First-principles data

compound; space group; theory; average distance from Ta to its 4 nearest neighbors [angstrom]; average distance from V to its 4 nearest neighbors [angstrom]
Ti2Ta3VC4; C2; r2SCAN; 2.154; 2.066